Computed values

## tetragonal Ta2Ti3N6 (space group I-4m2, #119)
r²SCAN results
formation energy from the elements: -1.60 eV per atom

## monoclinic CoF3·2H2O (space group C2/m, #12)
r2SCAN+rVV10 results
formation energy from the elements: -1.53 eV per atom

## hexagonal NiKBr3 (space group P63/mmc, #194)
r2SCAN+rVV10 results
formation energy from the elements: -1.19 eV per atom

## rhombohedral ordered In0.8Ga0.2P (space group R3m, #160)
r2SCAN+D3(BJ)-ATM results
formation energy from the elements: -0.37 eV per atom